With r2SCAN+rVV10, we obtain for ReSbO2F8 (P21/c) a unit cell volume (Z = 4) of 640.3 Å³ and a volume per atom of 13.34 Å³.

With DFT (r2SCAN), we obtain for YHf5N6 (C2/m, No. 12) a unit cell volume of 287.6 Å³, a number of atoms in the cell of 24 and a volume per atom of 11.98 Å³.

Calculations on MoPtSi (Pnma, No. 62) with DFT (r2SCAN) yield a unit cell volume (12 atoms) of 173.2 Å³.

Calculations on InGaAl5Sb7 (R3m) with hybrid DFT (HSE06) yield a unit cell volume (hexagonal axes) of 1263 Å³ and a number of atoms in the cell of 42.

With DFT (r2SCAN), we obtain for ScCoPt2 (P4/mmm, No. 123) a unit cell volume (4 atoms) of 60.36 Å³ and a volume per atom of 15.09 Å³.

With DFT-PBEsol, we obtain for Al4SeS5 (P1, No. 1) a conventional cell volume of 219.8 Å³ and a number of formula units Z of 1.

With DFT (r2SCAN), we obtain for MgZr4N5 (I4/m) a cell volume (Z = 2) of 235.0 Å³.

Calculations on MnFeSi2 (P4/mmm, No. 123) with DFT-PBEsol yield a unit cell volume (4 atoms) of 41.54 Å³ and a volume per atom of 10.39 Å³.

Calculations on SiH3F (P21/c) with PET-OMat-S+D3(BJ) (machine-learned potential) yield a unit cell volume (20 atoms) of 267.4 Å³.

With SevenNet-0 (machine-learned potential), we obtain for BaCrS2 (P4/nmm, No. 129) a volume of the unit cell of 196.5 Å³, a number of atoms in the cell of 8 and a volume per atom of 24.56 Å³.

With DFT-PBEsol, we obtain for AuAsO4 (I-4, No. 82) a unit cell volume (Z = 2) of 164.1 Å³.

Calculations on CsCl-type ScPd with DFT-PBEsol yield a conventional cell volume (2 atoms) of 34.84 Å³ and a volume per atom of 17.42 Å³.

Calculations on Y2AuCuSi2 (P-6m2, No. 187) with DFT (r2SCAN) yield a unit cell volume (6 atoms) of 118.4 Å³ and a volume per atom of 19.74 Å³.

With PET-OMat-S (machine-learned potential), we obtain for SnGe3O4 (R3, No. 146) a unit cell volume (hexagonal axes) of 387.0 Å³ and a number of formula units Z of 3.

With DFT (r2SCAN), we obtain for La4Cu2O (I4/mmm, No. 139) a unit cell volume (Z = 2) of 357.7 Å³.

With r2SCAN+rVV10, we obtain for YMg3AsP2 (P2_1/m, No. 11) a unit cell volume (Z = 2) of 295.5 Å³ and a volume per atom of 21.11 Å³.

Calculations on NbP (Fm-3m, No. 225) with r2SCAN+rVV10 yield a unit cell volume (8 atoms) of 130.7 Å³.

Calculations on Na2FeO3 (Cc, No. 9) with r2SCAN+U yield a unit cell volume (24 atoms) of 295.0 Å³.

Calculations on Zn4InPbSi2As8 (Amm2, No. 38) with PET-OMat-S (machine-learned potential) yield a cell volume V of 780.6 Å³, a number of atoms in the cell of 32 and a volume per atom of 24.39 Å³.

Calculations on SiO2 (Pna2_1, No. 33) with DFT-PBE yield a unit cell volume (Z = 4) of 185.7 Å³.

Calculations on LaBiAl2O6 (R3, No. 146) with hybrid DFT (HSE06) yield a unit cell volume (hexagonal axes, Z = 3) of 326.7 Å³ and a volume per atom of 10.89 Å³.

Calculations on Nb3Zn (Pm-3n, No. 223) with DFT (r2SCAN) yield a unit cell volume of 136.6 Å³, a number of formula units Z of 2 and a volume per atom of 17.07 Å³.

Calculations on PbMgSSe (R3m, No. 160) with BLYP yield a cell volume V (hexagonal axes, 12 atoms) of 361.8 Å³ and a volume per atom of 30.15 Å³.

With r2SCAN+rVV10, we obtain for NiSO3·5H2O (P1, No. 1) a conventional cell volume (20 atoms) of 158.8 Å³.

Calculations on c-Zr3N4 (I-43d, No. 220) with rVV10 yield a conventional cell volume of 320.9 Å³ and a number of formula units Z of 4.

With rev-vdW-DF2, we obtain for Se (P3_121, No. 152) a unit cell volume (3 atoms) of 75.64 Å³ and a volume per atom of 25.21 Å³.

With MACE-MPA-0 (machine-learned potential), we obtain for rock-salt LiCl a conventional cell volume (Z = 4) of 139.3 Å³.

Calculations on OsAu5 (Cmmm, No. 65) with DFT-PBEsol yield a unit cell volume of 197.6 Å³ and a number of formula units Z of 2.

Calculations on LaZnCu4 (F-43m, No. 216) with hybrid DFT (HSE06) yield a unit cell volume of 389.9 Å³, a number of atoms in the cell of 24 and a volume per atom of 16.24 Å³.

Calculations on O3-type NaCoO2 with DFT-PBEsol yield a cell volume (hexagonal axes) of 111.0 Å³, a number of formula units Z of 3 and a volume per atom of 9.246 Å³.

Calculations on Mn3Ge (P63/mmc) with DFT-PBEsol yield a volume of the unit cell of 92.59 Å³, a number of formula units Z of 2 and a volume per atom of 11.57 Å³.

Calculations on MgZr4Rh (P4/mmm) with DFT (r2SCAN) yield a cell volume V (6 atoms) of 127.7 Å³.